Computed values

Calculations on Bi9Si6O26 (P1) with r2SCAN shifted to the HSE06 gap yield a RI (long-wavelength limit) of 2.06, an ε∞ of 4.26, a RI at 589 nm of 2.25, a Δn(λ → ∞) of 0.148, a refractive-index anisotropy at 589 nm of 0.357 and a lowest photon energy with direct absorption coefficient α_dir ≥ 1 μm⁻¹ of 2.04 eV.
With r2SCAN shifted to the HSE06 gap, we obtain for Li2Mo4O13 (P-1) a RI (long-wavelength limit) of 2.11, an ε∞ of 4.44, a RI at 589 nm of 2.18, a Δn(λ → ∞) of 0.077, a refractive-index anisotropy at 589 nm of 0.082 and a reciprocal dispersive power of 22.
With r2SCAN shifted to the HSE06 gap, we obtain for K3Tl3PbO8 (R-3m) a RI (long-wavelength limit) of 2.05, an ε∞ of 4.20, a RI at 589 nm of 2.16, a Δn(λ → ∞) of 0.147, a refractive-index anisotropy at 589 nm of 0.172 and a lowest photon energy with direct absorption coefficient α_dir ≥ 1 μm⁻¹ of 2.85 eV.
Calculations on CsTl2AgCl4 (Cmcm) with r2SCAN+rVV10 shifted to the HSE06 gap yield a RI (long-wavelength limit) of 1.91, an ε∞ of 3.64, a RI at 589 nm of 1.97, a Δn(λ → ∞) of 0.004, a refractive-index anisotropy at 589 nm of 0.000 and a reciprocal dispersive power of 21.
With r2SCAN shifted to the HSE06 gap, we obtain for Na4WO2N2 (P-1) a RI (long-wavelength limit) of 1.85, an ε∞ of 3.44, a RI at 589 nm of 1.91, a Δn(λ → ∞) of 0.203, a refractive-index anisotropy at 589 nm of 0.233 and a reciprocal dispersive power of 22.
With r2SCAN shifted to the HSE06 gap, we obtain for Li2YNpS4 (P2/m) a RI (long-wavelength limit) of 2.40, an ε∞ of 5.77, a RI at 589 nm of 2.76, a Δn(λ → ∞) of 0.234, a refractive-index anisotropy at 589 nm of 0.558 and a lowest photon energy with direct absorption coefficient α_dir ≥ 1 μm⁻¹ of 2.02 eV.
With r2SCAN shifted to the HSE06 gap, we obtain for Sm2Ta2O7Cl2 (C2/m) a RI (long-wavelength limit) of 2.07, an ε∞ of 4.29, a RI at 589 nm of 2.11, a Δn(λ → ∞) of 0.026, a refractive-index anisotropy at 589 nm of 0.033 and a reciprocal dispersive power of 36.
Calculations on Na3Gd(BO3)2 (P21/c) with r2SCAN shifted to the HSE06 gap yield a RI (long-wavelength limit) of 1.65, an ε∞ of 2.72, a RI at 589 nm of 1.67, a Δn(λ → ∞) of 0.022, a refractive-index anisotropy at 589 nm of 0.023 and a reciprocal dispersive power of 55.
With r2SCAN shifted to the HSE06 gap, we obtain for Ca2Cu3O5 (Immm) a RI (long-wavelength limit) of 2.44, an ε∞ of 5.94, a RI at 589 nm of 2.66, a Δn(λ → ∞) of 0.777, a refractive-index anisotropy at 589 nm of 1.036 and a reciprocal dispersive power of 7.2.
Calculations on LaMoO5 (P2_1/c) with r2SCAN shifted to the HSE06 gap yield a RI (long-wavelength limit) of 1.95, an ε∞ of 3.79, a RI at 589 nm of 1.99, a Δn(λ → ∞) of 0.028, a refractive-index anisotropy at 589 nm of 0.028 and a reciprocal dispersive power of 29.
With r2SCAN shifted to the HSE06 gap, we obtain for Rb2TiMoN4 (I-4) a RI (long-wavelength limit) of 2.53, an ε∞ of 6.41, a RI at 589 nm of 2.90, a Δn(λ → ∞) of 0.003, a refractive-index anisotropy at 589 nm of 0.020 and a lowest photon energy with direct absorption coefficient α_dir ≥ 1 μm⁻¹ of 2.47 eV.
Calculations on NaLi2CeSb2 (P-3m1) with r2SCAN shifted to the HSE06 gap yield a RI (long-wavelength limit) of 3.41, an ε∞ of 11.6, a RI at 589 nm of 4.05, a Δn(λ → ∞) of 0.026, a refractive-index anisotropy at 589 nm of 1.156 and a lowest photon energy with direct absorption coefficient α_dir ≥ 1 μm⁻¹ of 1.30 eV.
With r2SCAN shifted to the HSE06 gap, we obtain for MnTiVSe2S2 (Cm) a RI (long-wavelength limit) of 3.71, an ε∞ of 13.8, a RI at 589 nm of 3.56, a Δn(λ → ∞) of 0.469, a refractive-index anisotropy at 589 nm of 0.527 and a lowest photon energy with direct absorption coefficient α_dir ≥ 1 μm⁻¹ of 1.06 eV.
With r2SCAN+rVV10 shifted to the HSE06 gap, we obtain for Fr3AuCl2 (Immm) a RI (long-wavelength limit) of 1.84, an ε∞ of 3.38, a RI at 589 nm of 1.92, a Δn(λ → ∞) of 0.035, a refractive-index anisotropy at 589 nm of 0.059 and a reciprocal dispersive power of 13.
Calculations on RbPdH (Cmcm) with r2SCAN shifted to the HSE06 gap yield a RI (long-wavelength limit) of 2.24, an ε∞ of 5.02, a RI at 589 nm of 2.69, a Δn(λ → ∞) of 0.425, a refractive-index anisotropy at 589 nm of 1.060 and a lowest photon energy with direct absorption coefficient α_dir ≥ 1 μm⁻¹ of 1.86 eV.
With r2SCAN+U shifted to the HSE06 gap, we obtain for CaCoP2O7 (P2_1/c) a RI (long-wavelength limit) of 1.66, an ε∞ of 2.76, a RI at 589 nm of 1.68, a Δn(λ → ∞) of 0.012, a refractive-index anisotropy at 589 nm of 0.013 and a reciprocal dispersive power of 67.